DFT results

| Compound | Symmetry | Theory | Result |
|---|---|---|---|
| Ag | Fm-3m | DFT (PBEsol) | volume of the conventional unit cell 66.53 Å³; number of atoms in the cell 4; volume per atom 16.63 Å³ |
| SiAs2Te4 | R-3m, No. 166 | vdW-DF3-opt2 | volume of the conventional unit cell (hexagonal axes, 21 atoms) 562.0 Å³; volume per atom 26.76 Å³ |